At the DFT (r2SCAN) level, Co3NiCu3 in R3m shows a volume of the conventional unit cell (hexagonal axes) of 232.5 Å³ and a number of atoms in the cell of 21.